Simulation summary

Ge1 Pd1 Te4 (Cmc2<sub>1</sub>, orthorhombic) / r2SCAN+rVV10 / theoretical monolayer energy gap 0.00 eV